First-principles data

Within DFT (r2SCAN), Ag4MgLa4Ca (space group P4/m) is found to have a formation energy from the elements of -0.26 eV/atom.
Within MACE-MPA-0 (machine-learned potential), AlNiRuTi (space group P4mm) is found to have a formation energy from the elements of -0.65 eV/atom.
Mn4KAsTe3 (space group Cmcm) was studied in r²SCAN+rVV10, where its formation energy from the elements equals -0.66 eV/atom.
Experiment gives CrCl3 (phase not stated) a formation enthalpy of -556.5 kJ/mol (298 K). Within r²SCAN+U+rVV10, chromic chloride (space group P63/mcm) is found to have a formation energy from the elements of -1.38 eV/atom.
Within DFT (r2SCAN), ZnCo2S4 (space group C2/m) is found to have a formation energy from the elements of -0.49 eV/atom.
Within r²SCAN+U, MnCuNaO4 (space group C2/m) is found to have a formation energy from the elements of -1.50 eV/atom.
CoAuO2 (space group P63/mmc) was studied in r²SCAN+rVV10, where its formation energy from the elements equals -0.97 eV/atom.
Within r²SCAN+D4, ClO2 (space group Pbca) is found to have a formation energy from the elements of 0.11 eV/atom.
calcium bromide chloride (space group Pca21) was studied in r²SCAN+rVV10, where its formation energy from the elements equals -2.54 eV/atom.
Within DFT-PBEsol, Hf3CN2 (space group P-3m1) is found to have a formation energy from the elements of -1.68 eV/atom.
TaNaAs2 (space group R-3m) was studied in MS2 (remark: doubtful: it includes the strain energy of another functional's geometry), where its formation energy from the elements equals -0.40 eV/atom.
Within HSEsol, K5NaS3 (space group I-4m2) is found to have a formation energy from the elements of -1.14 eV/atom.
Experimentally, V2O4 (alpha, P21/c) has a formation enthalpy of -1427.2 kJ/mol (298 K). Within r²SCAN+U, VO2 (space group Imma) is found to have a formation energy from the elements of -2.43 eV/atom.
AsTeCl (space group P63mc) was studied in r²SCAN+rVV10, where its formation energy from the elements equals -0.41 eV/atom.
Within DFT (r2SCAN), CdPbNa2S4 (space group I-4) is found to have a formation energy from the elements of -0.80 eV/atom.
When P4N4Cl8 (phase not stated) is measured, the formation enthalpy is -259.2 kcal/mol (relative to white phosphorus). Within r²SCAN+D4, phosphonitrile chloride (space group Cmc21) is found to have a formation energy from the elements of -0.76 eV/atom.
Within r²SCAN+rVV10, Zr2BSe2 (space group P-3m1) is found to have a formation energy from the elements of -1.07 eV/atom.
Within DFT-PBEsol, Sc4C3 (space group R-3m) is found to have a formation energy from the elements of -0.35 eV/atom.
CdMgCs (space group I-42m) was studied in DFT (r2SCAN), where its formation energy from the elements equals 0.06 eV/atom.
Within DFT (r2SCAN), PbTa2V2O11 (space group R-3m) is found to have a formation energy from the elements of -2.66 eV/atom.
Within r²SCAN+rVV10, GaLaBa2S5 (space group Ima2) is found to have a formation energy from the elements of -2.10 eV/atom.
Experiment gives CdBr2 (R-3m) a formation enthalpy of -316.2 kJ/mol, or -1.092 eV/atom (298 K). Within HSE06+D3, CdBr2 (space group Cmcm) is found to have a formation energy from the elements of -0.91 eV/atom.
KTlC4 (space group P-3m1) was studied in DFT (r2SCAN), where its formation energy from the elements equals -0.09 eV/atom.
Within DFT (r2SCAN), W3Mn3C (space group Fd-3m) is found to have a formation energy from the elements of 0.01 eV/atom.